Simulation summary

Within DFT-r2SCAN, Sr2PdSi3 (space group P6/mmm, No. 191) is found to have a real part ε1 of the complex permittivity for 633 nm light of 5.7 and an absorptive part ε2 of the complex permittivity for 633 nm light of 8.9.
Within DFT-r2SCAN, Pt5InP (space group P4/mmm) is found to have a real part ε1 of the complex permittivity for 633 nm light of 1.6 and an absorptive part ε2 of the complex permittivity for 633 nm light of 28.
YMg9Pd2 (space group I4_1/amd, No. 141) was studied in DFT-r2SCAN, where its real part ε1 of the complex permittivity for 633 nm light equals -14 and its absorptive part ε2 of the complex permittivity for 633 nm light equals 13.
ScMg4Rh5 (space group P4/mmm, No. 123) was studied in DFT-r2SCAN, where its real part ε1 of the complex permittivity for 633 nm light equals -4.9 and its absorptive part ε2 of the complex permittivity for 633 nm light equals 13.
Ag4SO4 (space group I-42m, No. 121) was studied in DFT-r2SCAN, where its real part ε1 of the complex permittivity for 633 nm light equals 3.2 and its absorptive part ε2 of the complex permittivity for 633 nm light equals 0.09.
SrCa2InN (space group P4/mmm, No. 123) was studied in r2SCAN+rVV10, where its real part ε1 of the complex permittivity for 633 nm light equals 3.6 and its absorptive part ε2 of the complex permittivity for 633 nm light equals 5.6.
BaPtCuSb2 (space group P4/nmm, No. 129) was studied in DFT-r2SCAN, where its real part ε1 of the complex permittivity for 633 nm light equals 1.9 and its absorptive part ε2 of the complex permittivity for 633 nm light equals 8.3.
La2CoGaBi (space group P4/mmm, No. 123) was studied in r2SCAN+rVV10, where its real part ε1 of the complex permittivity for 633 nm light equals 5.5 and its absorptive part ε2 of the complex permittivity for 633 nm light equals 20.
ordered Sr0.5Ca0.5La (space group R3m, No. 160) was studied in DFT-r2SCAN, where its real part ε1 of the complex permittivity for 633 nm light equals -7.1 and its absorptive part ε2 of the complex permittivity for 633 nm light equals 15.
MnRhCu2 (space group P4/mmm, No. 123) was studied in DFT-r2SCAN, where its real part ε1 of the complex permittivity for 633 nm light equals -2.7 and its absorptive part ε2 of the complex permittivity for 633 nm light equals 32.
Co2NiSb6 (space group P-31m, No. 162) was studied in DFT-r2SCAN, where its real part ε1 of the complex permittivity for 633 nm light equals 3.6 and its absorptive part ε2 of the complex permittivity for 633 nm light equals 41.
ScMgRh4Al2 (space group P4/mmm, No. 123) was studied in DFT-r2SCAN, where its absorptive part ε2 of the complex permittivity for 633 nm light equals 21.
Within DFT-r2SCAN, LaTaNbGe2 (space group I-4m2, No. 119) is found to have a real part ε1 of the complex permittivity for 633 nm light of 5.5 and an absorptive part ε2 of the complex permittivity for 633 nm light of 24.
Within DFT-r2SCAN, Sc2Zn3Al3 (space group Amm2, No. 38) is found to have a real part ε1 of the complex permittivity for 633 nm light of -4.4 and an absorptive part ε2 of the complex permittivity for 633 nm light of 23.
Mg4CdIn3 (space group P4/mmm, No. 123) was studied in DFT-r2SCAN, where its real part ε1 of the complex permittivity for 633 nm light equals -33 and its absorptive part ε2 of the complex permittivity for 633 nm light equals 28.
VIrB3 (space group Cmcm, No. 63) was studied in DFT-r2SCAN, where its real part ε1 of the complex permittivity for 633 nm light equals 4.6 and its absorptive part ε2 of the complex permittivity for 633 nm light equals 24.
LaRh4B (space group P6/mmm) was studied in DFT-r2SCAN, where its real part ε1 of the complex permittivity for 633 nm light equals -2.7 and its absorptive part ε2 of the complex permittivity for 633 nm light equals 28.
Within DFT-r2SCAN, Chevrel-phase NdMo6Se8 is found to have a real part ε1 of the complex permittivity for 633 nm light of 18 and an absorptive part ε2 of the complex permittivity for 633 nm light of 11.
Within DFT-r2SCAN, Sc2Ni3Cu (space group P6_3/mmc, No. 194) is found to have a real part ε1 of the complex permittivity for 633 nm light of -13 and an absorptive part ε2 of the complex permittivity for 633 nm light of 27.
Within DFT-r2SCAN, BaNi3As3 (space group Pm-3n) is found to have a real part ε1 of the complex permittivity for 633 nm light of -11 and an absorptive part ε2 of the complex permittivity for 633 nm light of 9.7.
TiCrRhAl (space group F-43m, No. 216) was studied in DFT-r2SCAN, where its real part ε1 of the complex permittivity for 633 nm light equals 12 and its absorptive part ε2 of the complex permittivity for 633 nm light equals 29.
Within DFT-r2SCAN, Sr3Pd2Si4 (space group C2/m, No. 12) is found to have a real part ε1 of the complex permittivity for 633 nm light of -0.44 and an absorptive part ε2 of the complex permittivity for 633 nm light of 12.
Within DFT-r2SCAN, Hf2ZrMn (space group P4/mmm) is found to have a real part ε1 of the complex permittivity for 633 nm light of -5.5 and an absorptive part ε2 of the complex permittivity for 633 nm light of 16.
Within DFT-r2SCAN, Mg2VNi9 (space group P4/mmm, No. 123) is found to have a real part ε1 of the complex permittivity for 633 nm light of -15 and an absorptive part ε2 of the complex permittivity for 633 nm light of 32.